[HSE] NdZnSbO (space group P4/nmm, #129): undoped conductivity over relaxation time (600 K) = 0.0040 ×10¹⁸ per Ω m s, undoped conductivity over relaxation time (900 K) = 0.099 ×10¹⁸ per Ω m s
[r²SCAN] CoRuSn4 (space group I422): plasma frequency = 3.34 eV, rms Fermi velocity = 5.24 ×10⁵ m/s, resistivity times mean free path = 25.4 ×10⁻¹⁶ Ω m², lowest plasma frequency = 3.07 eV, highest plasma frequency = 3.46 eV, resistivity times mean free path along best axis = 25.1 ×10⁻¹⁶ Ω m²
[r²SCAN+rVV10] TlHCl2 (space group P21/m, #11) (remark: doubtful: it relaxed to a cell whose proportions differ from the given one's by over 8%): volume = 24.5 Å³ per atom
[r²SCAN] α-LaS2: mean longitudinal polar phonon = 31 meV
[r²SCAN+rVV10 with HSE06 band edges] AlPS4 (space group P-42c, #112), arsenic atom occupying a sulfur lattice site: zero phonon line (hole capture at charge -1) = 2.13 eV, relaxation energy (hole capture at charge -1) = 0.36 eV, mean phonon energy (hole capture at charge -1) = 48 meV, lower bound on the Huang Rhys factor (hole capture at charge -1) = 7.6, classical barrier to nonradiative capture (hole capture at charge -1) = 2.14 eV, emission peak if radiative (hole capture at charge -1) = 1.77 eV
[r²SCAN] Sc2SnP (space group P63/mmc, #194), (21-30) surface plane: surface energy = 1.11 J/m²
[HSE] C (space group Fd-3m), Al on C's site next to Sn on C's site: binding energy (positive if they attract) (Al_C(+1) + Sn_C(0) → Al_C–Sn_C(+1)) = 3.96 eV, binding energy (positive if they attract) (Al_C(0) + Sn_C(0) → Al_C–Sn_C(0)) = 0.75 eV, binding energy (positive if they attract) (Al_C(-1) + Sn_C(0) → Al_C–Sn_C(-1)) = -1.91 eV
[r²SCAN] Ti2Al4C5 (space group R-3m, #166): elastic constant (C11) = 393 GPa, elastic constant (C12) = 148 GPa, elastic constant (C13) = 84.8 GPa, elastic constant (C33) = 382 GPa, elastic constant (C44) = 131 GPa, elastic constant (C14) = 15.4 GPa